DFT results

We ran r2SCAN on Hf2GeSi3 in C2 and found that its unit cell volume is 196.4 Å³, its number of atoms in the cell is 12 and its volume per atom is 16.37 Å³.
When LiGaSi2O6 in C2/c is calculated with r2SCAN, the unit cell volume is 406.4 Å³, the number of formula units Z is 4 and the volume per atom is 10.16 Å³.
When lanthanum diantimonide in Cmce is calculated with r²SCAN+rVV10, the unit cell volume is 736.3 Å³, the number of atoms in the cell is 24 and the volume per atom is 30.68 Å³.
We ran PBEsol on millerite (nickel(II) sulfide) and found that its unit cell volume (hexagonal axes) is 237.2 Å³, its number of atoms in the cell is 18 and its volume per atom is 13.18 Å³.
We ran r2SCAN on Y2TiRh4P3 in P-4m2 and found that its unit cell volume (Z = 1) is 162.6 Å³ and its volume per atom is 16.26 Å³.
We ran MACE-MPA-0+D3(BJ) (machine-learned potential) on Mo4S7Se in P3m1 and found that its unit cell volume is 216.4 Å³ and its number of formula units Z is 1.
We ran GAM on Ag5Au intermetallic in Pmmm and found that its unit cell volume is 115.1 Å³ and its number of formula units Z is 1.
We ran PET-MAD-S 1.6 (machine-learned potential) on SnGeSi3 in R3m and found that its unit cell volume (hexagonal axes) is 702.1 Å³ and its number of formula units Z is 6.
When Ga2Al3P3As2 in Imm2 is calculated with PET-OMat-S (machine-learned potential), the unit cell volume is 438.0 Å³, the number of formula units Z is 2 and the volume per atom is 21.90 Å³.
When Mg2AuGe in F-43m is calculated with r2SCAN, the unit cell volume is 295.5 Å³ and the number of atoms in the cell is 16.
We ran PBEsol on TiMo5 intermetallic in Cmmm and found that its unit cell volume (Z = 2) is 183.2 Å³.
We ran PBEsol on Mn3Co2Ni7 intermetallic in Pmmm and found that its unit cell volume (12 atoms) is 127.7 Å³ and its volume per atom is 10.64 Å³.
When protactinium nitride in Fm-3m is calculated with PBEsol, the unit cell volume (8 atoms) is 118.0 Å³.
We ran r2SCAN on LaYGaZn intermetallic in F-43m and found that its unit cell volume is 396.6 Å³ and its number of formula units Z is 4.
When LiCuAl10O16 (lithium copper aluminum oxide) in P2/m is calculated with PBEsol, the unit cell volume (28 atoms) is 254.0 Å³ and the volume per atom is 9.071 Å³.
We ran SOGGA on SrBiF5 (strontium bismuth fluoride) in C2/c and found that its unit cell volume (28 atoms) is 399.6 Å³.